Computed values

At the r²SCAN level, AlMgNa2F7 [No. 74] shows an average Bader charge of Na of 0.92 e, an average Bader charge of Mg of 1.79 e, an average Bader charge of Al of 2.64 e and an average Bader charge of F of -0.90 e.